We ran r2SCAN meta-GGA on Fe₂Co₃Ge (P3̄m1) and found that its largest atomic moment is 3.16 μB, its magnetisation is 1.83 T, its size of the spin polarisation at Fermi level is 39 % and its lead of parallel spins over the best other order is 106 meV per magnetic atom.

We ran r²SCAN+rVV10 on the ScZr₂Sb(101) surface (P4₂/mmc) and found that its surface energy is 1.4 J/m².

When In on P's site in wurtzite InP (P63mc) (in the growth that favours it most) is calculated with r²SCAN+rVV10 with HSE06 band edges, the formation energy with Fermi level in mid gap is 2.25 eV.

We ran r2SCAN meta-GGA on Ba₂NiRh₃Sn₄ (P4̄m2) and found that its field gradient Vzz (Ba) is 1.86 ×10²¹ V/m², its field gradient's asymmetry (Ba) is 0.10, its quadrupole coupling size (Ba) is 10.6 MHz, its highest NQR line (Ba) is 5.33 MHz, its field gradient Vzz (Ni) is 0.99 ×10²¹ V/m² and its field gradient's asymmetry (Ni) is 0.00.

When C₁₄H₁₁CdClN₄S (P1̄) is calculated with r²SCAN+rVV10, the bulk over shear modulus is 3.80, the longitudinal sound speed is 3.15 km/s, the transverse sound speed is 1.39 km/s, the mean sound speed is 1.57 km/s, the Debye temperature is 209 K and the minimum lattice thermal conductivity is 0.66 W/(m K).

When Li₂PdH₂ (I4/mmm) is calculated with r2SCAN meta-GGA, the net moment is 0.0 μB per atom.

We ran r2SCAN meta-GGA on HfNbCuSi2 (C2/m) and found that its energy of formation is -0.6 eV per atom.

When ZrCrCo₄ (F4̄3m) is calculated with r2SCAN meta-GGA, the nearest neighbours (Co–Co) is 2.40 Å, the nearest neighbours (Cr–Co) is 2.82 Å and the nearest neighbours (Zr–Co) is 2.82 Å.

We ran r²SCAN+rVV10 on a-Si-Mg-Y-O (cation ratio Si:Mg:Y = 56:32:12) (remark: a learned potential made the glass; this method failed its lab check; its conductivities tend to be low) and found that its Allen-Feldman thermal conductivity (100 K) is 0.443 W/(m K), its Allen-Feldman thermal conductivity (150 K) is 0.625 W/(m K), its Allen-Feldman thermal conductivity (200 K) is 0.749 W/(m K), its Allen-Feldman thermal conductivity (250 K) is 0.836 W/(m K), its Allen-Feldman thermal conductivity (400 K) is 0.983 W/(m K) and its Allen-Feldman thermal conductivity (500 K) is 1.03 W/(m K).

When In₄AlGaP₄Sb₂ (P1) is calculated with MACE-MPA-0 (machine-learned potential), the energy of formation is -0.2 eV per atom.

When DyLuO₂S (P3m1) (temperature: 300) is calculated with r2SCAN meta-GGA, the lattice thermal conductivity along c at 300 K by the Boltzmann equation in r2SCAN is 11.09 W/(m K).

When BaLuO6I (P312) is calculated with DFT (PBEsol), the lowest optical phonon at the zone centre (negative if imaginary) is 65.49 cm⁻¹, the mean electronic relative permittivity is 3.497, the long-wavelength refractive index (mean over directions) is 1.870 and the birefringence (extraordinary less ordinary index) is -0.157.

When the La₃Rh₂In₃(101̄0) surface (P6̄2m) (6.6 Å thick) is calculated with vdW-DF-cx (remark: doubtful: it includes the strain energy of another functional's geometry), the surface energy is 1.2 J/m².

We ran r²SCAN+rVV10 on CrTeSe4 (P2/m) (at 300 K) and found that its median speed (heat carriers along the best direction) is 1.9 km/s and its median lifetime (heat carriers along the best direction) is 19 ps.

When orthorhombic perovskite NdTiO₃ is calculated with r²SCAN+U, the mean phonon frequency (Nd) is 132 cm-1, the mean phonon frequency (Ti) is 303 cm-1 and the mean phonon frequency (O) is 389 cm-1.

When a-Si-B-Ti-O (cation ratio Si:B:Ti = 56:33:11) is calculated with r²SCAN with HSE06's shift (remark: a learned potential made the glass), the calculated Tauc gap is 5.360 eV and the refractive index at 633 nm is 1.527.

We ran r2SCAN meta-GGA on FeNiGaAl (F4̄3m) and found that its states at the Fermi level per eV per atom of its element (Fe 3d) is 0.98, its states at the Fermi level per eV per atom of its element (Ni 3d) is 0.30, its states at the Fermi level per eV per atom of its element (Ga 4s) is 0.015, its states at the Fermi level per eV per atom of its element (Ga 4p) is 0.16 and its states at the Fermi level per eV per atom of its element (Al 3p) is 0.15.

We ran r²SCAN+rVV10 on BaCaMgP2 (Cmc21) and found that its highest phonon frequency is 377 cm-1, its highest longitudinal phonon frequency at gamma is 377 cm-1, its mean phonon frequency is 191 cm-1, its Debye temperature of the mean phonon frequency is 366 K, its widest phonon gap is 0 cm-1 and its zero point energy is 35.5 meV/atom.

We ran r²SCAN+rVV10, against HSE06's band edges on the Co_Al defect in CaAl₂Br₈ (C2/m) and found that its defect's donor level, below the conduction-band bottom is 4.86 eV, its defect's acceptor level, above the valence-band top is 2.07 eV, its defect's deepest level, from the nearer band edge is 2.07 eV, its peak of the defect's emission is 2.68 eV and its defect's classical barrier to capture is 3.73 eV.

We ran r2SCAN meta-GGA on Mg₇Zr (Fm3̄m) and found that its net moment is 0.2 μB per atom.

When HfRu₂P₂ (I4/mmm) is calculated with DFT (PBEsol), the bulk modulus is 237 GPa.

We ran r²SCAN+rVV10 on K6PtAs2 (R-3m) and found that its energy of formation is -0.4 eV per atom.

We ran r²SCAN+rVV10 on C₂H₈AsNO₆ (P2₁/c) and found that its mean Bader charge (C) is 1.00 e, its mean Bader charge (H) is 0.47 e, its mean Bader charge (As) is 2.83 e, its mean Bader charge (O) is -1.24 e and its mean Bader charge (N) is -1.16 e.

When Mg₃Ir₂PtIn₃ (P6̄2m) is calculated with SevenNet-l3i5 (machine-learned potential) (remark: without LO-TO splitting), the top optical phonon is 302 cm⁻¹.